We ran r²SCAN on Ti3Pt7 (space group C2/m) and found that its imaginary part of the interband dielectric function at 3 eV is 30 and its imaginary part of the interband dielectric function at 5 eV is 8.5.

When K₂Mg₅Pb₃ (space group I4/mmm) is calculated with r²SCAN, the imaginary part of the interband dielectric function at 3 eV is 23 and the imaginary part of the interband dielectric function at 5 eV is 1.7.

We ran r²SCAN on Sc₂RhSi₂ (space group P4/mbm) and found that its imaginary part of the interband dielectric function at 3 eV is 12 and its imaginary part of the interband dielectric function at 5 eV is 9.7.

When ZrTaCr (space group Imma) is calculated with r²SCAN, the imaginary part of the interband dielectric function at 0.5 eV is 66, the imaginary part of the interband dielectric function at 0.75 eV is 42, the imaginary part of the interband dielectric function at 1 eV is 36, the imaginary part of the interband dielectric function at 1.25 eV is 35, the imaginary part of the interband dielectric function at 1.5 eV is 40 and the imaginary part of the interband dielectric function at 2 eV is 30.

We ran r²SCAN on Sr₂ScRh₄As₃ (space group P4̄m2) and found that its imaginary part of the interband dielectric function at 3 eV is 14 and its imaginary part of the interband dielectric function at 5 eV is 6.7.

We ran r²SCAN on ZrNiH3 (space group Cmcm) and found that its imaginary part of the interband dielectric function at 0.5 eV is 23, its imaginary part of the interband dielectric function at 0.75 eV is 19, its imaginary part of the interband dielectric function at 1 eV is 13, its imaginary part of the interband dielectric function at 1.25 eV is 16, its imaginary part of the interband dielectric function at 1.5 eV is 14 and its imaginary part of the interband dielectric function at 2 eV is 13.

We ran r²SCAN on Y5Rh2Cu (space group I4/mcm) and found that its imaginary part of the interband dielectric function at 3 eV is 12 and its imaginary part of the interband dielectric function at 5 eV is 4.8.

We ran r²SCAN on La3Ni2Sn4 (space group C2/m) and found that its imaginary part of the interband dielectric function at 0.5 eV is 39, its imaginary part of the interband dielectric function at 0.75 eV is 33, its imaginary part of the interband dielectric function at 1 eV is 28, its imaginary part of the interband dielectric function at 1.25 eV is 21, its imaginary part of the interband dielectric function at 1.5 eV is 16 and its imaginary part of the interband dielectric function at 2 eV is 14.